DFT results

r2SCAN+U shifted to the HSE06 gap gives tetragonal K4Mn3F12 (I4_1/amd) a refractive index at 589 nm (E ⊥ c) of 1.49 and a refractive index nc at 589 nm of 1.68.